DFT results

| compound | space group | theory | remark | total spin moment per formula unit [μB] |
|---|---|---|---|---|
| AlV2F9 | P-3m1 | r2SCAN+U | - | 0.00 |
| silicon monoselenide | Pnma | r2SCAN+rVV10 | - | 0.00 |
| ice VIII (H2O) | I41/amd | DFT (r2SCAN) | - | 0.00 |
| Ba8AuZn2 | C2/m | DFT (r2SCAN) | - | 0.59 |
| RhCo3Ag2 | Amm2 | BEEF-vdW | another spin order may be lower | 6.00 |
| MgZr₅ | R3m | DFT (r2SCAN) | - | 0.00 |
| Tl₂Cu₃AcF₁₂ | R3̄m | DFT (r2SCAN) | - | 4.00 |
| MnCoB2P2 | Pm | DFT-PBEsol | another spin order may be lower | 0.69 |
| NbFe₄Pt₅ | P4/mmm | DFT (r2SCAN) | other calculations of this phase find no net moment | 14.26 |
| MgZn₃Se₄ | Pmn2₁ | r2SCAN+rVV10 | - | 0.00 |
| W2Ge | P-1 | DFT (r2SCAN) | - | 0.00 |
| MgMn₄O₈ | P1̄ | r2SCAN+U | - | 0.00 |
| VW₃S₂Se₆ | P6̄m2 | v2-sregTM | another spin order may be lower | 1.0 |
| CsCl-type IrGa | Pm3̄m | DFT (r2SCAN) | - | 0.00 |
| Sc₄ZrN₅ | P6₃/mmc | DFT (r2SCAN) | - | 0.00 |
| V2Sn3S6Se4 | P3m1 | r2SCAN+rVV10 | another spin order may be lower | 2.05 |